Computed values

compound; space group; system; theory; mass density [g/cm³]; cohesive energy of the solid [eV per atom]
Ca4SbBr5; Immm, No. 71; -; r2SCAN+rVV10; 3.64; 3.92
AgHgAuS2; P21; no spin; DFT-r2SCAN; 8.61; 2.68